Simulation summary

According to PBEsol, RaAu2Cl6 [Immm] has a conventional cell volume (18 atoms) of 494.8 Å³. At the PBEsol level, CdZrBi [No. 129] shows a conventional cell volume of 145.3 Å³ and a number of formula units Z of 2. At the r2SCAN level, chalcopyrite ZnSiP₂ shows a conventional cell volume (16 atoms) of 302.4 Å³. At the PBEsol level, delta-Ni₂Al₃ shows a conventional cell volume (Z = 1) of 67.73 Å³. At the PBEsol level, K₃MoO₄ [No. 217] shows a conventional cell volume of 289.7 Å³ and a number of formula units Z of 2. At the r2SCAN0 level, ilmenite CoTiO₃ shows a conventional cell volume (hexagonal axes, 30 atoms) of 304.5 Å³ and a volume per atom of 10.15 Å³. According to r2SCAN+rVV10, Cs3CuCl5 [Ibam] has a conventional cell volume of 1198 Å³ and a number of atoms in the cell of 36. At the PBE+D3(BJ) level, WTiS₂Se₂ [No. 187] shows a conventional cell volume (6 atoms) of 114.4 Å³ and a volume per atom of 19.07 Å³. According to r2SCAN, K₂AgAsO₄ [No. 82] has a conventional cell volume of 269.3 Å³, a number of formula units Z of 2 and a volume per atom of 16.83 Å³. According to r2SCAN+rVV10, Zr(HPO₄)F₂ [No. 2] has a conventional cell volume (Z = 2) of 233.3 Å³. According to PBEsol, LaFeIrSi₂ [No. 5] has a conventional cell volume of 496.2 Å³, a number of formula units Z of 6 and a volume per atom of 16.54 Å³. At the MACE-MPA-0 (machine-learned potential) level, Zr₂PdNiZn₂In₂ [No. 115] shows a conventional cell volume of 138.7 Å³ and a number of atoms in the cell of 8. At the r2SCAN level, Hf₄Mo₂Ga₃C₃ [No. 15] shows a conventional cell volume (Z = 4) of 713.8 Å³. At the r2SCAN level, La₂MgCo [No. 12] shows a conventional cell volume (Z = 4) of 445.6 Å³. According to PET-OMAD-S+D3(BJ) (machine-learned potential), Ge₂Si [No. 31] has a conventional cell volume of 253.6 Å³ and a number of formula units Z of 4. According to r2SCAN+rVV10, NaLiCdTe₂ [No. 156] has a conventional cell volume of 140.3 Å³ and a number of atoms in the cell of 5. According to r2SCAN, BaSrNbZrO₆ [No. 47] has a conventional cell volume of 140.2 Å³ and a number of atoms in the cell of 10. According to PBE, Sn4GePb3 [Pm] has a conventional cell volume of 300.8 Å³ and a number of atoms in the cell of 8. According to r2SCAN, BaPdZn₁₁ [No. 12] has a conventional cell volume of 434.7 Å³, a number of formula units Z of 2 and a volume per atom of 16.72 Å³. At the LDA level, FePt₂Zn [No. 123] shows a conventional cell volume of 53.16 Å³ and a number of atoms in the cell of 4. At the PET-OMat-S (machine-learned potential) level, W₂CoCu [No. 123] shows a conventional cell volume (4 atoms) of 54.46 Å³. According to PBEsol, LaCu₂Si [No. 63] has a conventional cell volume (Z = 4) of 285.1 Å³. According to PBEsol, Sn2Sb2Te3Se2 [Cm] has a conventional cell volume of 547.5 Å³ and a number of formula units Z of 2. According to MS-PBEl, Mg₄IrCuSn₂ [No. 187] has a conventional cell volume of 155.0 Å³, a number of atoms in the cell of 8 and a volume per atom of 19.38 Å³.